Simulation summary

WMo2S6, sheet, strained +4.5% along both in-plane axes; PET-OMat-S (machine-learned potential); ΔE vs. the undeformed cell: 54.36 meV atom⁻¹; average in-plane stress σ2D (+ tensile, − compressive): 6.232 N/m
rhombohedral Sc2InS [R-3m], under uniaxial strain of -1.5% in the [1-100] direction; HSE06; electronic DOS in a window of about ±0.2 eV centered on the Fermi energy: 0.397 states/eV per atom; average vF: 4.619 10⁵ m/s; ΔE vs. the undeformed cell: 1.523 meV atom⁻¹; uniaxial tensile stress (negative in compression): -1.533 GPa